CdPSe₂S in C2/m, no. 12 was studied in HSE06+D3, where its conventional cell volume equals 489.2 Å³, its number of atoms in the cell equals 20 and its volume per atom equals 24.46 Å³.
Within DFT (LDA), CdBeSi₂As₄ in I4̄, no. 82 is found to have a conventional cell volume of 330.2 Å³ and a number of formula units Z of 2.
Nb4VN5 in I4/mmm was studied in DFT-PBE, where its conventional cell volume (Z = 2) equals 209.7 Å³.
Within DFT-r2SCAN, Hg₄Sc₃Si in Immm, no. 71 is found to have a conventional cell volume (16 atoms) of 349.9 Å³.
Within DFT-r2SCAN, GaAl2B2P5 in Imm2 is found to have a conventional cell volume (20 atoms) of 333.3 Å³.
Within PET-OMat-S (machine-learned potential), Ni₅Fe₄Mn in P4/m, no. 83 is found to have a conventional cell volume (10 atoms) of 113.2 Å³.
Within r2SCANh, Ag₂BF₆ in Pm, no. 6 is found to have a conventional cell volume of 142.8 Å³ and a number of formula units Z of 1.
1T-platinum(IV) sulfide was studied in vdW-DF-cx (remark: doubtful: it relaxed to a cell whose proportions differ from the given one's by over 8%), where its conventional cell volume (Z = 1) equals 51.96 Å³.
Pb2SnTiO6 in P4/mmm was studied in SevenNet-l3i5 (machine-learned potential), where its conventional cell volume (Z = 1) equals 133.0 Å³.
A15 V3Sn in Pm-3n was studied in TM, where its conventional cell volume equals 119.3 Å³, its number of atoms in the cell equals 8 and its volume per atom equals 14.91 Å³.
Within DFT-PBEsol, SrIn2SnO6 in R-3 is found to have a conventional cell volume (hexagonal axes) of 466.5 Å³, a number of atoms in the cell of 30 and a volume per atom of 15.55 Å³.
Within SevenNet-l3i5 (machine-learned potential), Ag2CdPbS2Se2 in Fmm2 is found to have a conventional cell volume of 891.0 Å³, a number of atoms in the cell of 32 and a volume per atom of 27.84 Å³.